First-principles data

Compound, Space group, Theory, Result
HfPtNi2, "P4/mmm, tetragonal", SevenNet-0 (machine-learned potential), unit cell volume (4 atoms) 56.97 Å³; volume per atom 14.24 Å³
Ba2TaNbO6, "P4/mmm, tetragonal", r2SCAN, unit cell volume 137.8 Å³; number of formula units Z 1
Ta2AlC MAX phase, -, r2SCAN, unit cell volume (Z = 2) 114.1 Å³
NbPt3, "P21/m, monoclinic", "MACE-MPA-0 (a learned potential that was trained on PBE), at its own relaxed structure and not DFT's", unit cell volume 256.3 Å³; number of formula units Z 4; volume per atom 16.02 Å³